First-principles data

When ScNi3Si2 (P6/mmm) is calculated with DFT-r2SCAN, the bulk modulus is 177 GPa.

We ran DFT-r2SCAN on Mg1 N8 Sc6 V1 (No. 225) and found that its bulk modulus is 210 GPa.

When Cs2 I6 Li1 Sc1 (No. 164) is calculated with r²SCAN+rVV10, the bulk modulus is 14 GPa.

When Fe1 Ni1 Sb2 Zr2 (No. 122) is calculated with DFT-r2SCAN, the bulk modulus is 141 GPa.

We ran DFT-r2SCAN on LiTaOsSn (F-43m) and found that its bulk modulus is 188 GPa.

When Ge1 Ni2 Sr1 (No. 194) is calculated with DFT-PBEsol, the bulk modulus is 80 GPa.

When Ag3 C2 O6 (No. 2) is calculated with r²SCAN+rVV10, the bulk modulus is 45 GPa.

When C<sub>22</sub>H<sub>18</sub>CoN<sub>2</sub>O<sub>10</sub> (No. 2) is calculated with r²SCAN+rVV10, the bulk modulus is 33 GPa.

We ran r²SCAN+rVV10 on Ca1 Ce1 Na2 Se4 (No. 10) and found that its bulk modulus is 39 GPa.

When V2Fe3Ge2 (R3m) is calculated with DFT-r2SCAN, the bulk modulus is 227 GPa.

When Sr2AuSb (Fm-3m) is calculated with r²SCAN+rVV10, the bulk modulus is 43 GPa.

We ran r²SCAN+U on Ba2 Ni1 O6 U1 (No. 225) and found that its bulk modulus is 125 GPa.